Computed values

* cubic Ca$_{3}$SnO(110)/cubic BAs(110) interface: r2SCAN+rVV10 with HSE06 band edges barrier height for holes going from Ca$_{3}$SnO to BAs 1.13 eV, barrier height for electrons going from BAs to Ca$_{3}$SnO -0.379 eV
* orthorhombic BaTiO$_{3}$(010)/tetragonal CuBSe$_{2}$(101) interface: r2SCAN+rVV10 with HSE06 band edges barrier height for holes going from BaTiO$_{3}$ to CuBSe$_{2}$ -2.84 eV, barrier height for electrons going from CuBSe$_{2}$ to BaTiO$_{3}$ -1.67 eV